NaInSn (Pnma) | DFT-r2SCAN | shear modulus 10 GPa | Young's modulus 27 GPa
Au2InSn2 (P63mc) | DFT-r2SCAN | shear modulus 16 GPa | Young's modulus 45 GPa
Sr4La3Sb4Cl6 (R-3m) | DFT-r2SCAN | shear modulus 17 GPa | Young's modulus 45 GPa
MgAu2Pb (P63/mmc) | DFT-r2SCAN | shear modulus 10 GPa | Young's modulus 30 GPa
Pb2ZrVO6 (I4mm) | r2SCAN+U | shear modulus 42.6 GPa | Young's modulus 108 GPa
Pd3Ga (Cmcm) | DFT-PBE | shear modulus 28 GPa | Young's modulus 79 GPa
Th2ScH6 (I4/mmm) | r2SCAN+rVV10 | shear modulus 36 GPa | Young's modulus 97 GPa
ThCoAl2P (I4mm) | DFT-r2SCAN | shear modulus 68 GPa | Young's modulus 170 GPa